At the HSE06 hybrid DFT level, Ca3Mn2ZnP4 (P3m1) shows a computed minimum direct band gap of 0.81 eV.
According to r2SCAN+rVV10, Br4 In1 Na2 Tl1 (Amm2) has a ρ of 4.81 g cm⁻³, an E_compound − E_competing phases of 32 meV/atom and a cohesive energy of 2.94 eV/atom.
At the PET-OMAD-S (machine-learned potential) level, Ag3 Pt1 (Pm3̄m) shows an average volume per atom of 16 Å³ per atom.
At the r2SCAN+U level, Al1 B1 Mn1 O4 (Pnma) shows a ρ of 4.00 g cm⁻³ and an E_compound − E_competing phases of -1 meV/atom.
At the HSE06 hybrid DFT level, Cd2 Se4 Sn1 (I4̄) shows a computed minimum direct band gap of 1.66 eV.
According to DFT (PBE), C3 Hf2 Ta1 (P3̄m1) (constrained to the TaNb₂C₃ lattice) has a N(E) within ~0.2 eV of EF of 0.222 states/eV per atom.
According to r2SCAN+rVV10, Ba2Pb (I4/mmm) has an average volume per atom of 45 Å³ per atom.
At the r2SCAN meta-GGA level, Al3 Rh1 Sc2 (Cmcm) shows an average volume per atom of 17 Å³ per atom.
Measurements on PbF2 (CaF2 type, Fm-3m) find a band gap of 5.0 eV (approximate). According to HSE06 hybrid DFT, cotunnite lead difluoride has a computed energy gap of 5.7 eV.
Experiment gives Ga0.5In0.5As (alloy, F-43m) a band gap of 0.72 eV (polycrystal, 300 K, direct, n = 5e16 to 2.5e18 cm-3, photoconductivity). At the G0W0 with spin-orbit coupling level, As2 Ga1 In1 (I4̄2d) shows a computed energy gap of 0.8 eV.
At the r2SCAN+rVV10 level, Bi1 I1 O2 Zn1 (P4mm) shows a ρ of 7.06 g cm⁻³, an E_compound − E_competing phases of 72 meV/atom and a cohesive energy of 3.50 eV/atom.
According to DFT (PBE), Lu3O4Br (Cmcm) has a computed minimum direct band gap of 4.02 eV.